full-Heusler Ni₂MnSb
functional: r²SCAN
states at the Fermi level: 0.51 per eV per atom

orthorhombic scandium rhodium silicide ScRhSi₂ (Pnma, #62)
functional: r²SCAN
states at the Fermi level: 0.17 per eV per atom

tetragonal GdCo₂B₂C (I4/mmm, #139)
functional: r²SCAN
states at the Fermi level: 0.37 per eV per atom

Sc2Pd3Ge2 (C2/m)
functional: r²SCAN
states at the Fermi level: 0.38 per eV per atom